Computed values

When a N substitutional on O (N_O) in HP-clinoenstatite MgSiO3 (on the 8f position with (x, y, z) = (0.15, 0.44, 0.58)) is calculated with HSE (remark: further charges may be stable), the (-1/0) acceptor level above the valence band is 2.46 eV and the (-1/0) acceptor level below the conduction band is 4.17 eV.
When N on O's site in Y4Si2O7S3 (I41/amd) (site 8e at 0 0.25 0.15) is calculated with DD-RSH-CAM, the (-1/+1) transition level above the valence band is 1.42 eV and the (-1/+1) transition level below the conduction band is 2.77 eV.
We ran DD-RSH-CAM on an I substitutional on Se (I_Se) in RuMo2Se4 (P-1, triclinic) (Wyckoff site 2i, x = 0.28, y = 0.79, z = 0.78) and found that its (0/+1) donor level above the valence band is 0.87 eV and its (0/+1) donor level below the conduction band is 0.03 eV.
When Y on Cd's site in CdSe (P63mc) (site 2a at 0 0 0) is calculated with DD-RSH-CAM, the (0/+1) donor level above the valence band is 2.04 eV and the (0/+1) donor level below the conduction band is 0.02 eV.
We ran DD-RSH-CAM on a vacant O site (Va_O) in barytocalcite BaCa(CO3)2 (4f site at (0.35, 0.54, 0.11)) (remark: further charges may be stable) and found that its (0/+2) transition level above the valence band is 4.37 eV, its (0/+2) transition level below the conduction band is 5.07 eV, its (-1/0) acceptor level above the valence band is 7.62 eV, its (-1/0) acceptor level below the conduction band is 1.82 eV, its (-2/-1) double acceptor level above the valence band is 8.47 eV and its (-2/-1) double acceptor level below the conduction band is 0.97 eV.
When the Cu interstitial (Cu_i) in Si–N–O glass (40 at.% Si, 40 at.% N and 20 at.% O) (mean across sites) is calculated with HSE (remark: this method failed its lab check in oxides; a learned potential made the glass), the (-1/+1) transition level above the valence band is 2.97 eV and the (-1/+1) transition level below the conduction band is 1.71 eV.
We ran DD-RSH-CAM on a vanadium substitutional on Mo in scheelite-type BaMoO4 (I41/a, tetragonal) (remark: further charges may be stable) and found that its (+1/+2) double donor level above the valence band is 2.19 eV, its (+1/+2) double donor level below the conduction band is 5.25 eV, its (-1/+1) transition level above the valence band is 3.10 eV and its (-1/+1) transition level below the conduction band is 4.35 eV.
We ran HSE on a Zr substitutional on La (Zr_La) in La2Ti2O7 (P21, monoclinic) (site 2a: 0.28 0.1 0.61) and found that its (0/+1) donor level above the valence band is 3.86 eV and its (0/+1) donor level below the conduction band is 0.70 eV.